First-principles data

Calculations on InGa2Al3Sb4P2 (space group P1) with GGA-PBEsol yield a cell volume V of 317.5 Å³, a number of atoms in the cell of 12 and a volume per atom of 26.46 Å³.
With BEEF-vdW, we obtain for CdSbP (space group C2) a unit cell volume (12 atoms) of 338.7 Å³.
With GGA-PBE, we obtain for ScNbO4 (space group P-4m2) a unit-cell volume (6 atoms) of 64.63 Å³ and a volume per atom of 10.77 Å³.
With r²SCAN, we obtain for La2MgSn2 (space group P4/mbm) a unit cell volume of 303.6 Å³ and a number of atoms in the cell of 10.
With PET-OMAD-S (machine-learned potential), we obtain for MoO3 (space group P-421m) a unit cell volume of 224.4 Å³, a number of atoms in the cell of 16 and a volume per atom of 14.03 Å³.
Calculations on ZrNi6Ge3Si3 (space group P-6m2) with GGA-PBEsol yield a unit-cell volume of 163.9 Å³ and a number of formula units Z of 1.
With GGA-PBE, we obtain for LuAlO3 (space group I4/mcm) a conventional cell volume of 202.6 Å³ and a number of formula units Z of 4.
Calculations on hexagonal diamond Si with modified Tersoff (force field) yield a unit-cell volume (4 atoms) of 80.21 Å³.
Calculations on Zr3Pd2Ni2Bi2P2 (space group Pm) with PET-OMat-S (machine-learned potential) yield a volume of the conventional unit cell of 204.3 Å³, a number of formula units Z of 1 and a volume per atom of 18.58 Å³.
Calculations on Pb2BiTaO6 (space group Amm2) with GGA-PBEsol yield a unit cell volume of 332.8 Å³, a number of formula units Z of 2 and a volume per atom of 16.64 Å³.
With GGA-PBEsol, we obtain for HfTiN2 (space group I41/amd) a unit cell volume of 167.4 Å³ and a number of formula units Z of 4.
With SevenNet-0 (machine-learned potential), we obtain for BeGeAsP (space group Pm) a unit cell volume (8 atoms) of 151.2 Å³ and a volume per atom of 18.90 Å³.
With MACE-MPA-0 (machine-learned potential), we obtain for TaMnCo2 (space group Fm-3m) a unit cell volume (16 atoms) of 210.8 Å³.
With GGA-PBEsol, we obtain for CaMgOS (space group R3m) a unit cell volume (hexagonal axes) of 185.7 Å³ and a number of formula units Z of 3.
With SevenNet-0 (machine-learned potential), we obtain for B2 ZrRu (space group Pm-3m) a conventional cell volume of 35.37 Å³ and a number of atoms in the cell of 2.
With GGA-PBEsol, we obtain for AgCuAl4 (space group P4/mmm) a unit cell volume (Z = 1) of 104.4 Å³ and a volume per atom of 17.40 Å³.